Calculated properties

forsterite (Mg2SiO4) [Pnma], Mg and Si on each other's sites, charge: 0 by r2SCAN => antisite pair formation energy (nearby sites) 3.75 eV
layered perovskite BaIn2La2O7, (Ba_La + La_Ba) defect complex, charge: 0 by r2SCAN => antisite pair formation energy (nearby sites) 0.99 eV
bismuthinite (bismuth sulfide), (Bi_S + S_Bi) defect complex, charge: 0 by r²SCAN+rVV10 => antisite pair formation energy (nearby sites) 3.18 eV
O6V2W [#136], one vanadium and one tungsten atom with their lattice sites swapped, charge: 0 by r²SCAN+U => antisite pair formation energy (nearby sites) 0.85 eV